VNiPt (No. 44) by DFT-r2SCAN -> elastic stiffness C11 430 GPa, elastic stiffness C12 215 GPa, elastic stiffness C13 119 GPa, elastic stiffness C22 317 GPa, elastic stiffness C23 227 GPa, elastic stiffness C33 420 GPa
YMgPt4Ga2 (R-3m) by DFT-r2SCAN -> elastic stiffness C11 234 GPa, elastic stiffness C12 138 GPa, elastic stiffness C13 103 GPa, elastic stiffness C33 148 GPa, elastic stiffness C44 47.3 GPa, elastic stiffness C14 -15.9 GPa
ZrPd$_{2}$Au$_{6}$ (No. 12) by DFT-r2SCAN -> elastic stiffness C46 -2.3 GPa
Ni2CuB (C2/m) by DFT-r2SCAN -> elastic stiffness C46 -15.3 GPa
RhInSn$_{3}$ (No. 12) by DFT-r2SCAN -> elastic stiffness C44 31.4 GPa, elastic stiffness C55 44.2 GPa, elastic stiffness C66 22.3 GPa, elastic stiffness C15 5.0 GPa, elastic stiffness C25 -4.7 GPa, elastic stiffness C35 -7.2 GPa
Y$_{3}$Pd$_{2}$Al$_{7}$ (No. 166) by DFT-r2SCAN -> elastic stiffness C11 180 GPa, elastic stiffness C12 51.0 GPa, elastic stiffness C13 59.1 GPa, elastic stiffness C33 203 GPa, elastic stiffness C44 66.2 GPa, elastic stiffness C14 -4.6 GPa
WMoNi6 (Pmm2) by DFT-r2SCAN -> elastic stiffness C11 460 GPa, elastic stiffness C12 148 GPa, elastic stiffness C13 166 GPa, elastic stiffness C22 461 GPa, elastic stiffness C23 195 GPa, elastic stiffness C33 440 GPa
Mo3FeB3 (Cmcm) by DFT-r2SCAN -> elastic stiffness C11 501 GPa, elastic stiffness C12 212 GPa, elastic stiffness C13 174 GPa, elastic stiffness C22 505 GPa, elastic stiffness C23 202 GPa, elastic stiffness C33 521 GPa
C$_{8}$H$_{10}$Cl$_{2}$O$_{2}$Ru (No. 2) by r2SCAN+rVV10 -> elastic stiffness C45 6.4 GPa, elastic stiffness C46 -1.4 GPa, elastic stiffness C56 -0.6 GPa
YbBi$_{2}$O$_{4}$Br (No. 123) by DFT-r2SCAN -> elastic stiffness C11 175 GPa, elastic stiffness C12 94.1 GPa, elastic stiffness C13 33.3 GPa, elastic stiffness C33 85.6 GPa, elastic stiffness C44 28.4 GPa, elastic stiffness C66 90.1 GPa
C$_{30}$H$_{28}$N$_{2}$O$_{14}$Zn$_{3}$ (No. 2) by r2SCAN+rVV10 -> elastic stiffness C45 -8.8 GPa, elastic stiffness C46 -0.6 GPa, elastic stiffness C56 -0.1 GPa
BaPtIn (No. 12) by DFT-r2SCAN -> elastic stiffness C11 45.9 GPa, elastic stiffness C12 35.2 GPa, elastic stiffness C13 16.4 GPa, elastic stiffness C22 72.5 GPa, elastic stiffness C23 25.7 GPa, elastic stiffness C33 64.9 GPa